{"compound": "C10H8N2O2Te", "space_group": "P-1", "method": "SevenNet-l3i5+D3(BJ) (machine-learned potential)", "remark": "doubtful: it relaxed to a cell whose proportions differ from the given one's by over 8%", "Hill shear modulus [GPa]": 5.68, "VRH Young's modulus [GPa]": 15.08, "Poisson's ratio (Voigt–Reuss–Hill average)": 0.328}